Pd2 Pt1 Rh1 Sn2 (Pmc21, no. 26) was studied in r2SCAN meta-GGA, where its maximum ρλ over the transport axes equals 42.3 ×10⁻¹⁶ Ω m².
Within r2SCAN+rVV10, La4 Se5 Sr1 (C2/m, no. 12) is found to have a maximum ρλ over the transport axes of 29.5 ×10⁻¹⁶ Ω m².
Co1 Cr1 Fe4 (P4/mmm, no. 123) was studied in r2SCAN meta-GGA, where its maximum ρλ over the transport axes equals 15.5 ×10⁻¹⁶ Ω m² and its transport spin polarization P_t equals 13 %.
Within r2SCAN meta-GGA, Ir4Zn5 (I4/mmm) is found to have a maximum ρλ over the transport axes of 10.6 ×10⁻¹⁶ Ω m².
Within r2SCAN meta-GGA, Ca1 Sn4 Sr2 Zn3 (P-4m2, no. 115) is found to have a maximum ρλ over the transport axes of 469 ×10⁻¹⁶ Ω m².
Co1 Ge2 Y1 (Cmcm, no. 63) was studied in r2SCAN meta-GGA, where its maximum ρλ over the transport axes equals 38.9 ×10⁻¹⁶ Ω m².
Nb6 V1 W1 (Amm2, no. 38) was studied in r2SCAN meta-GGA, where its maximum ρλ over the transport axes equals 12.0 ×10⁻¹⁶ Ω m².
Within r2SCAN meta-GGA, As4 Ge1 Pd1 (P21/c, no. 14) is found to have a maximum ρλ over the transport axes of 59.1 ×10⁻¹⁶ Ω m².